Simulation summary

Calculations on Cmce Ta3I7(110) on I41/amd NbBO4(100) with r2SCAN+rVV10 yield a work of separation of 0.18 J/m², a shortest distance across of 2.81 Å and an interface dipole of -0.44 eV.